DFT results

## CsK2AsO4 in I-42m, -1% [110] uniaxial strain
HSE results
computed smallest direct gap: 5.210 eV
hole mass (harmonic mean over directions): 3.640 m_e
energy relative to the unstrained cell: 0.101 meV/atom
uniaxial stress, positive in tension: -0.149 GPa

## ScAlN2 in P3m1, -0.75% [11-20] uniaxial strain
G0W0+BSE results
binding energy of the lowest direct exciton: 0.319 eV
energy of the lowest bright exciton: 4.134 eV
refractive index at 589 nm with excitons: 2.515

## Sr3Ga3Ge2NbO14 in P321, holes in the valence band
r²SCAN with spin–orbit coupling results
remark: The holes are so heavy that they may hop rather than move in bands, which the calculation assumes
Seebeck coefficient at 600 K (doping 1e+18 per cm³): 800 μV/K
Seebeck coefficient at 600 K (doping 1e+19 per cm³): 602 μV/K
Seebeck coefficient at 600 K (doping 1e+20 per cm³): 403 μV/K
Seebeck coefficient at 600 K (doping 1e+21 per cm³): 203 μV/K

## SbP4O12 in P-1
r²SCAN results
bulk over shear modulus: 2.13
longitudinal sound speed: 4.20 km/s
transverse sound speed: 2.26 km/s
mean sound speed: 2.52 km/s
Debye temperature: 314 K
minimum lattice thermal conductivity: 0.85 W/(m K)

## La6P2Se3S in C2/m
r²SCAN+rVV10 results
bulk modulus: 78 GPa

## IrInSn in F-43m
r²SCAN+rVV10 results
density: 11.17 g/cm³
energy above competing phases: 43 meV/atom
cohesive energy: 4.81 eV/atom
states at Fermi level: 0.49 per eV per atom

## C9H9N5O3 in Cc
r²SCAN+rVV10 results
bulk modulus: 17 GPa

## Cu5Si in P-62m
GGA-PBEsol results
lowest optical phonon at the zone centre (negative if imaginary): 124.1 cm⁻¹

## MgYAu2Cd2 in P-3m1, (0001)-plane biaxial strain: +1%
r²SCAN results
lowest optical phonon at the zone centre (negative if imaginary): 47.97 cm⁻¹

## C18H30Cl2O2P2PtS2 in P-1
HSE results
computed band gap: 3.82 eV

## Gd2Fe2I in P63/mmc
r²SCAN results
colour CIELAB (L*): 69
colour CIELAB (a*): -1
colour CIELAB (b*): 0.00
colour CIELAB (C*): 1

## ullmannite-type PdSbS in P213
r²SCAN results
remark: metallic, and in good metals electrons carry most of the heat
electronic thermal conductivity by Wiedemann Franz at 300 K: 16 W/(m K)
bulk over shear modulus: 2.59
longitudinal sound speed: 4.49 km/s
transverse sound speed: 2.27 km/s
mean sound speed: 2.54 km/s
Debye temperature: 277 K
minimum lattice thermal conductivity: 0.68 W/(m K)

## Cu18Sc17MoO36 in P-3m1
r²SCANh results
remark: the magnetic order is undecided
largest atomic moment: 1.71 μB
magnetisation: 0.04 T

## Sc3WO7 in C2221
r²SCAN+U results
energy above hull: 76 meV/atom
density: 5.69 g/cm³

## CaIn3 in I4/mmm
r²SCAN results
colour CIELAB (L*): 90
colour CIELAB (a*): -1
colour CIELAB (b*): 3
colour CIELAB (C*): 3

## Ac2Zn6Si3 in P-62m
r²SCAN results
plasma frequency: 1.30 eV
rms Fermi velocity: 3.43 ×10⁵ m/s
resistivity times mean free path: 118 ×10⁻¹⁶ Ω m²
lowest plasma frequency: 1.17 eV
highest plasma frequency: 1.52 eV
resistivity times mean free path along best axis: 91.2 ×10⁻¹⁶ Ω m²

## Mo2P in P21/m
r²SCAN results
mean interband ε2 from 800 to 2500 nm: 31

## Rh2Ni2AsP in P4mm, Cu(Rh) (next to 1 P), on 1 of 8 sublattice sites
GGA-PBEsol results
substitution energy: 1.70 eV

## Y2WO6 in P212121, (101) surface
r²SCAN results
adsorption energy of H on an anion: -0.03 eV

## CsTl(SeO4)2 in R-3
r²SCAN results
energy above hull: 0.0 meV/atom
cohesive energy: 3.53 eV/atom
density: 4.88 g/cm³
formation energy with spin-orbit coupling: -0.970 eV/atom

## C14H11Cl2N in P21
r²SCAN+rVV10 shifted to the HSE06 gap results
refractive index at 589 nm (along c): 1.96
refractive index at 589 nm (perpendicular to the bc plane): 2.13
refractive index at 589 nm (along b): 2.13

## Pb3CdTe4 in Cmmm
GGA-PBEsol results
remark: without LO-TO splitting
highest zone-center phonon: 114 cm-1

## RbBaPdF6 in Imma
r²SCAN results
quadrupole coupling size (Ba): 60.1 MHz
highest NQR line (Ba): 31.7 MHz

## WSeS in P-3m1, V(S), 2d site at (1/3, 2/3, 0.94)
r²SCAN+rVV10 with HSE06 band edges results
unpaired electrons (charge 0): 0.00
unpaired electrons (charge -1): 1
unpaired electrons (charge -2): 0.00